Computed values

crystal & space group & case & theory & remark & result \\
\hline
Sr6GeO8 & Fm-3m, no. 225 & at 300 K & r²SCAN & - & κ_lat 4.1 W m⁻¹ K⁻¹; lattice thermal conductivity κ_pure of isotopically pure material 4.1 W m⁻¹ K⁻¹; κph with boundary scattering for 100 nm grains 2.7 W m⁻¹ K⁻¹; lattice heat diffusivity 1.9 mm²/s; constant-volume heat capacity 2.14 MJ/(m³ K); heat-capacity-weighted anharmonic phonon linewidth as a percentage of frequency 4.8 \\
Rh7Pt2 & C2/m & - & rev-vdW-DF2 & - & net spin moment 0.00 μB/atom \\
C9H14Cl4 & P-1, no. 2 & - & r2SCAN with spin–orbit coupling & - & SOC-induced valence-band spin splitting 0.00 meV; valence-band spin-splitting constant 0.00 eV Å; conduction-band spin splitting 0.00 meV; SOC-induced spin-splitting parameter α (conduction band) 0.00 eV Å \\
RbSbF6 & R-3, no. 148 & - & r²SCAN & - & rubidium electric field gradient (Vzz) 3.01 ×10²¹ V/m²; rubidium electric field gradient (EFG) asymmetry parameter 0.00; Rb NQCC (absolute value) 9.72 MHz; position of the highest-frequency peak in the rubidium NQR spectrum 4.86 MHz; antimony electric field gradient (Vzz) -1.79 ×10²¹ V/m²; antimony electric field gradient (EFG) asymmetry parameter 0.00 \\
BeNaP & P-6m2, no. 187 & - & GGA-PBEsol & - & effective mass of electrons 0.39 m0 \\
Y2Cu3AgGe4 & P-4m2 & - & r²SCAN & - & yttrium electric field gradient (Vzz) 3.34 ×10²¹ V/m²; yttrium electric field gradient (EFG) asymmetry parameter 0.03; silver electric field gradient (Vzz) -1.45 ×10²¹ V/m²; silver electric field gradient (EFG) asymmetry parameter 0.00 \\
Li4SbN3 & Ibca & - & r²SCAN & - & elastic shear modulus 64 GPa; tensile modulus 154 GPa \\
AmK4P2S8 & Ibam, no. 72 & - & r2SCAN+rVV10 & - & enthalpy of formation -1.23 eV/atom \\
Tb2Ti2O5S2 & I4/mmm & F on S's site, in the growth that favours it most & r2SCAN with HSE06 band edges & further charges may be stable & formation energy at the VBM for charge state +1 -1.37 eV \\
Sn2Cu2Co3Hf3Sc2Sb3 (11-20) & R3m, no. 160 & no spin & r²SCAN & - & surface energy per unit area 1.77 J/m2 \\
Nb2La2N5 & C2/m, no. 12 & - & r²SCAN & - & stiffness coefficient c46 -11.7 GPa \\
Hf4C2N & C2/m, no. 12 & - & r²SCAN & - & unscreened Drude plasma frequency ħω_p 3.39 eV; lowest of the three principal unscreened plasma energies 3.21 eV; αs (opaque sample) 54 %; visible light transmittance of a 10 nm film 38 %; average interband ε₂ between 800 and 2500 nm 23 \\